{"compound": "TiTa₂Al₉", "space_group": "No. 12", "method": "SevenNet-0 (machine-learned potential)", "volume of the conventional unit cell [Å³]": 382.9, "number of atoms in the cell": 24}
{"compound": "ordered Sn₂ZnS₁.₅Se₁.₅", "space_group": "No. 12", "method": "SevenNet-l3i5 (machine-learned potential)", "unit cell volume (24 atoms) [Å³]": 573.2}
{"compound": "TaSn", "space_group": "No. 186", "method": "DFT-PBEsol", "cell volume (8 atoms) [Å³]": 189.0, "volume per atom [Å³]": 23.62}
{"compound": "Pt₃Al", "space_group": "No. 221", "method": "DFT-PBEsol", "unit-cell volume (Z = 1) [Å³]": 57.94}
{"compound": "CaMn₃Al₉", "space_group": "No. 12", "method": "DFT-r2SCAN", "volume of the unit cell [Å³]": 416.8, "number of atoms in the cell": 26, "volume per atom [Å³]": 16.03}
{"compound": "ordered Rb₂.₅Na₀.₅CO₃F", "space_group": "No. 6", "method": "SevenNet-l3i5 (machine-learned potential)", "cell volume V [Å³]": 311.1, "number of atoms in the cell": 16}
{"compound": "MoAl₅", "space_group": "No. 182", "method": "DFT-PBE", "unit-cell volume (Z = 2) [Å³]": 185.9}
{"compound": "KICl₂ (potassium dichloroiodate)", "space_group": "No. 123", "method": "DFT-r2SCAN", "unit cell volume [Å³]": 143.7, "number of formula units Z": 1, "volume per atom [Å³]": 35.92}